Compound	Space group	Functional	Extinction ratio of the wire grid at 248 nm [dB]	WGP transmittance at 248 nm [%]
BaOs2P2	I4/mmm	Meep, on r²SCAN	29.1	46